Calculated properties

Compound; Symmetry; Theory; Net moment per formula unit [μB]
Y5SbTe4; I4/m, #87; DFT (PBEsol); 0.00
VMnRuAl; F-43m; r2SCAN meta-GGA; 1.01